First-principles data

crystal  symmetry  theory  remark  result
TlInZnSiTe4  I222  r²SCANh+SOC  -  volume of the unit cell 493.3 Å³; number of formula units Z 2
Cd2SeS  P3m1  r²SCAN  -  volume of the unit cell 108.2 Å³; number of formula units Z 1; volume per atom 27.04 Å³
Zr2Pt3Se10  P-3m1  PBE+D3(BJ)  -  volume of the unit cell (15 atoms) 325.8 Å³
Sr2LuBiO6  C2/m  GGA-PBEsol  -  volume of the unit cell (20 atoms) 288.6 Å³; volume per atom 14.43 Å³
Mo3C  Immm  r²SCAN+rVV10  -  volume of the unit cell (Z = 2) 105.7 Å³; volume per atom 13.21 Å³
C24H16S2  P21/c  r²SCAN+D3(BJ)  doubtful: the cell isn't fully relaxed  volume of the unit cell 805.3 Å³; number of atoms in the cell 84
Ta3Ir2NiZnAl2  Amm2  r²SCAN+SOC  -  volume of the unit cell (18 atoms) 270.3 Å³
CrHfTaC3  Imm2  SevenNet-0 (machine-learned potential)  -  volume of the unit cell (Z = 2) 132.0 Å³
Eu4CaO5  I4/m  PBE+U  -  volume of the unit cell (Z = 2) 333.0 Å³; volume per atom 16.65 Å³
Sr2AgAl  Amm2  BEEF-vdW  -  volume of the unit cell (Z = 2) 268.7 Å³
MnZnCr4O8  I-4m2  PBE+U  -  volume of the unit cell (28 atoms) 310.8 Å³
FeNbI6  C2  r²SCAN+U+rVV10  -  volume of the unit cell (Z = 2) 578.4 Å³